Calculated properties

formula  space group  system  functional  result
InGeTe2  R-3m  -  r2SCAN+rVV10  shear modulus 24.1 GPa; elastic modulus 62.7 GPa; Poisson ratio (ν) 0.30; mass per unit volume 6.60 g cm⁻³; bulk modulus B 52.6 GPa; A^U 1.1
clinopyroxene MnGeO3  -  at 300 K  r2SCAN+U  κL ∥ a (within one 100 nm grain) 3.5 W/m·K; κL along b in a single 100 nm grain 2.9 W/m·K; intragrain lattice thermal conductivity along c for a grain size of 100 nm 4.7 W/m·K